First-principles data

Crystal	Symmetry	Theory	Result
Al₇NSb₆	I4̄m2	HSE	unit cell volume 712.7 Å³; number of formula units Z 2; volume per atom 25.46 Å³
Ti3Nb3Sb2	Pmm2	r²SCAN	unit cell volume (8 atoms) 144.4 Å³
ScInGa3AlN6	Cm	MACE-MPA-0 (machine-learned potential)	unit cell volume (24 atoms) 303.9 Å³; volume per atom 12.66 Å³
Mn₅Fe	P1	GGA-PBEsol	unit cell volume 61.33 Å³; number of formula units Z 1
NdRu₂O₅	Pnma	HSE	unit cell volume 782.1 Å³; number of formula units Z 8
La2SnO	P4/nmm	r2SCAN+rVV10	unit cell volume 210.6 Å³; number of formula units Z 2
Hg3Zn2S2Te3	Imm2	r²SCAN	unit cell volume 569.8 Å³; number of formula units Z 2
Ge2ScSbTe5	Cm	PET-OMat-S (machine-learned potential)	unit cell volume (18 atoms) 563.9 Å³
NaRuO(PO₄)	C2/c	r²SCAN	unit cell volume 358.4 Å³; number of formula units Z 4; volume per atom 11.20 Å³
Fe5Pt4	I4/mmm	r²SCAN	unit cell volume 248.2 Å³; number of atoms in the cell 18
Ca₃LaBi₃	R3c	r2SCAN+rVV10	unit cell volume (hexagonal axes, Z = 6) 1367 Å³
BaWF6	Fm-3m	r²SCAN	unit cell volume (Z = 4) 755.6 Å³; volume per atom 23.61 Å³
YOsSi	Pnma	r²SCAN	unit cell volume 214.7 Å³; number of formula units Z 4; volume per atom 17.89 Å³
ScInTiSiO₇	P1	GGA-PBEsol	unit cell volume (Z = 1) 138.1 Å³
Na₂HCl	P4/mmm	HSE	unit cell volume 78.78 Å³; number of formula units Z 1; volume per atom 19.69 Å³
Sr₂CaHf₃O₉	P4/mmm	r²SCAN	unit cell volume 207.7 Å³; number of atoms in the cell 15